Calculations on monoclinic LiBaGdS₃ in C2/m with DFT (r2SCAN) yield an atomic volume of 24.7 Å^3/atom.